C4NiS8Ta8 (R-3m) / r²SCAN (remark: doubtful) / cell volume V (hexagonal axes, 63 atoms) 965.9 Å³
CaO6PbSrTi (I-4) / MACE-MPA-0 (machine-learned potential) / conventional cell volume (20 atoms) 266.7 Å³ / volume per atom 13.33 Å³
MnPd5 (C2/m) / r2SCAN+rVV10 (remark: not the ground state) / conventional cell volume 176.7 Å³ / number of formula units Z 2
BaPt2Ge (P63/mmc) / GGA-PBEsol / unit-cell volume 184.0 Å³ / number of formula units Z 2 / volume per atom 23.00 Å³
AgAs7In24Se48 (P1) / r2SCAN+rVV10 / unit cell volume (Z = 1) 2180 Å³
CaLa2Cu (P4/mmm) / r²SCAN / unit-cell volume (Z = 1) 132.4 Å³
carbon tetrachloride (P-43m) / optB86b-vdW / conventional cell volume (5 atoms) 139.2 Å³ / volume per atom 27.84 Å³
sphalerite zinc telluride / HSE06+D3 / cell volume V 220.6 Å³ / number of atoms in the cell 8
Au2InAs (Pmn21) / LDA / cell volume V 155.2 Å³ / number of formula units Z 2 / volume per atom 19.40 Å³
PdPtScZr (F-43m) / r²SCAN / conventional cell volume 291.5 Å³ / number of atoms in the cell 16
AlGaIn2N2Sb2 (Pm) / GGA-PBEsol / conventional cell volume 173.4 Å³ / number of formula units Z 1 / volume per atom 21.67 Å³
GaNi2Sc3 (P4/mmm) / PET-OMat-S (machine-learned potential) / unit-cell volume (6 atoms) 101.5 Å³ / volume per atom 16.91 Å³
CoNbTiW (P4mm) / GGA-PBEsol / cell volume V 58.79 Å³ / number of formula units Z 1 / volume per atom 14.70 Å³
Ge3La4 (I-43d) / r2SCAN+rVV10 / unit-cell volume (28 atoms) 818.4 Å³
Ba2InKS4 (Ama2) / r²SCAN / unit-cell volume (32 atoms) 890.9 Å³
ScPb2NbO6 (Amm2) / LDA / unit-cell volume 264.4 Å³ / number of formula units Z 2
Ni2PdSb4 (C2/m) / WC / unit cell volume 276.7 Å³ / number of atoms in the cell 14
Au4PtY (F-43m) / GGA-PBEsol / volume of the unit cell 442.7 Å³ / number of formula units Z 4
P2PbSe6Sn2 (P-3) / WC / cell volume 297.2 Å³ / number of atoms in the cell 11
Sn3Zn2CdS3Se3 (P31m) / PET-OMAD-S (machine-learned potential) / unit-cell volume (Z = 1) 335.1 Å³
SbU2 (Pnma) / r²SCAN / unit cell volume (Z = 4) 302.9 Å³
Hf3N8Zr3 (R-3m) / GGA-PBEsol / volume of the unit cell (hexagonal axes) 554.1 Å³ / number of formula units Z 3
face-centered cubic gold / LAK / conventional cell volume 77.13 Å³ / number of atoms in the cell 4
Zr3Sc5Pb8 (Cm) / PET-OMAD-S (machine-learned potential) / volume of the unit cell 777.1 Å³ / number of atoms in the cell 32